Calculated properties

| crystal | space group | theory | result |
|---|---|---|---|
| Ta$_{3}$TiCN$_{3}$ | P4mm | DFT-PBEsol | unit cell volume 82.75 Å³; number of formula units Z 1 |
| RhPt$_{2}$ | P$\bar{3}$m1 | CHGNet 0.3.0 (machine-learned potential) | cell volume V 45.74 Å³; number of atoms in the cell 3; volume per atom 15.25 Å³ |